Computed values

Within r2SCAN meta-GGA, Ag2AuIn (F-43m) is found to have a reflection dip wavelength λ<sub>dip</sub> of 590 nm and a R at the reflectance dip of 51 %.
CsRbLaRuO6 (F-43m) was studied in DFT (PBEsol), where its ΔE<sub>f</sub> equals -1.82 eV per atom.
Within r2SCAN meta-GGA, PbRaF<sub>6</sub> (#148) is found to have a bulk modulus B of 38 GPa.
Within r2SCAN meta-GGA, Al<sub>6</sub>AuSr (#123) is found to have a cell volume per atom of 20.4 Å³/atom.
RhCuO<sub>2</sub> (#194) (evaluated at temperature T = 300 K) was studied in r2SCAN meta-GGA, where its a-axis lattice thermal conductivity equals 85 W m-1 K-1, its κ<sub>L</sub> along b equals 85 W m-1 K-1 and its lattice thermal conductivity along the c axis equals 91 W m-1 K-1.
Within r²SCAN+U, weberite-type GaNiNa<sub>2</sub>F<sub>7</sub> is found to have an E_above_hull of 3 meV per atom and a volumetric mass density of 3.79 g cm⁻³.
Within r2SCAN meta-GGA, GaCuTi (#187) is found to have an unscreened free-carrier plasma energy ħω_p of 3.60 eV, a minimum unscreened ħω_p over polarizations of 2.63 eV, a first (lowest) plasmon energy of 15.17 eV, an α<sub>s</sub> (opaque sample) of 47 %, a VLT (10 nm film) of 28 % and a width of the hyperbolic region of 0.00 eV.
BiAg<sub>3</sub>Se<sub>4</sub> (#121) was studied in DFT-LDA, where its density of states N(E) averaged over approximately E<sub>F</sub> ± 0.2 eV equals 0.600 states/eV per atom.
AlGaYN<sub>3</sub> (#186) was studied in DFT (PBEsol), where its direction-averaged n(0) equals 2.534 and its birefringence Δn (n<sub>e</sub> − n<sub>o</sub>) equals -0.129.
Ni<sub>5</sub>Ga<sub>3</sub>/ZnO (10-10) was studied in r²SCAN with HSE06 band edges (remark: this method failed its lab check), where its electron injection barrier equals 0.02 eV and its hole injection barrier equals 2.47 eV.
Al<sub>2</sub>SrGe<sub>2</sub> (#164) was studied in HSE06 + spin-orbit coupling, where its S (undoped, 300 K) equals -75 uV/K, its S (undoped, 600 K) equals -82 uV/K and its S (undoped, 900 K) equals -85 uV/K.
A Pb<sub>In</sub> center (16-fold site) in Al<sub>7</sub>In<sub>6</sub> (#166) (1 out of 24) was studied in optB88-vdW (remark: doubtful), where its density of states N(E) averaged over approximately E<sub>F</sub> ± 0.4 eV equals 0.411 states/eV per atom.
amorphous W<sub>80</sub>Cu<sub>15</sub>P<sub>5</sub> was studied in r2SCAN meta-GGA (remark: a learned potential made the glass), where its Kubo–Greenwood ρ<sub>dc</sub> at 300 K equals 150 μΩ-cm.
Mg<sub>2</sub>Ca<sub>3</sub>Sb<sub>4</sub> (#12) was studied in r²SCAN+rVV10, where its N_3d(E<sub>F</sub>) of Ca in states/(eV·Ca atom) equals 0.077, its N_5s(E<sub>F</sub>) of Sb in states/(eV·Sb atom) equals 0.011 and its N_5p(E<sub>F</sub>) of Sb in states/(eV·Sb atom) equals 0.18.
Bi<sub>2</sub>OTe<sub>2</sub> (#36) was studied in DFT (PBEsol) (remark: doubtful), where its ⟨ε<sub>∞</sub>⟩ equals 21.27, its mean phonon thermal conductivity κ<sub>ph</sub> at a temperature of 300 K equals 0.650 W m-1 K-1, its directionally averaged lattice thermal conductivity at 300 K without isotope scattering equals 0.651 W m-1 K-1 and its direction-averaged n(0) equals 4.611.
Within r²SCAN with independent particles and HSE06's gap, YNbO3 (Pca21) is found to have a variation of the optical absorption onset with polarisation of 1.71 eV, an ion-clamped dielectric constant within the independent-particle approximation (IPA) of 6.52, a theoretical maximum solar cell efficiency for a film 500 nm thick of 17.2 % and a linear absorption coefficient at a wavelength of 589 nm of 0.00 per μm.